Computed values

formula; symmetry; functional; R(450 nm) [%]; R(550 nm) [%]; R(633 nm) [%]; R(650 nm) [%]
Mn4AuS8; F-43m; r2SCAN; 38; 36; 37; 38
BaLa8Co4; I4/m; r2SCAN; 57; 56; 59; 59
Y6AsTe3Se2; C2/m; r2SCAN+rVV10; 19; 25; 43; 47
Sc6CSb2; Fm-3m; r2SCAN; 37; 32; 35; 35
AuHfN; Pmmn; r2SCAN; 34; 39; 51; 53
SrAu2Sn; Pnma; r2SCAN; 54; 58; 60; 61
Sr3In2Ge2; Immm; r2SCAN; 48; 45; 41; 41
Y2ScAgO; P4/mmm; r2SCAN; 47; 54; 48; 48
CaPtAl2; R3m; r2SCAN; 38; 57; 57; 56
LaPdPtZn2; Imm2; r2SCAN; 46; 50; 55; 55
LaYCoCu; Amm2; r2SCAN; 49; 55; 56; 56
Pt2InGe2; C2/m; r2SCAN; 53; 57; 53; 53